{"formula": "Ag₃As₀.₇₅P₀.₂₅O₄", "sg": "P4̄3n, No. 218", "case": "configurationally random alloy", "xc": "DFT (r2SCAN)", "remark": "The cell didn't keep the structure that is given, since the atoms of one kind of site moved 0.27 Å together, so its values are those of a distorted form", "average volume per atom [Å^3/atom]": 14.3}
{"formula": "TcC₃O₃Cl", "sg": "I4̄3m, No. 217", "xc": "r²SCAN+rVV10", "average vibrational frequency of the technetium atoms [cm^-1]": 236, "average vibrational frequency of the carbon atoms [cm^-1]": 790, "average vibrational frequency of the oxygen atoms [cm^-1]": 468, "average vibrational frequency of the chlorine atoms [cm^-1]": 210}
{"formula": "Ti3ZnC2", "sg": "P63/mmc", "xc": "DFT (r2SCAN)", "Ti 3d electron count per atom (filled states)": 2.8, "Ti 3d-band center vs. E_F (occupied states) [eV]": -2.45, "Zn 3d electron count per atom (filled states)": 10, "Zn 3d-band center vs. E_F (occupied states) [eV]": -6.79, "C 2p electron count per atom (filled states)": 3.4, "C 2p-band center vs. E_F (occupied states) [eV]": -3.27}
{"formula": "Bi₃SbSe₆", "sg": "P2₁/m, No. 11", "xc": "HSE06+SOC", "ratio of electrical conductivity to relaxation time along the highest-conductivity axis at 600 K without doping [×10¹⁸ per Ω m s]": 0.0041, "ratio of electrical conductivity to relaxation time along the highest-conductivity axis at 900 K without doping [×10¹⁸ per Ω m s]": 0.10, "electrical conductivity divided by relaxation time (undoped, second-best conducting axis, 600 K) [×10¹⁸ per Ω m s]": 0.0020, "electrical conductivity divided by relaxation time (undoped, second-best conducting axis, 900 K) [×10¹⁸ per Ω m s]": 0.044, "smallest principal value of intrinsic σ/τ at 600 K [×10¹⁸ per Ω m s]": 0.00070, "smallest principal value of intrinsic σ/τ at 900 K [×10¹⁸ per Ω m s]": 0.016}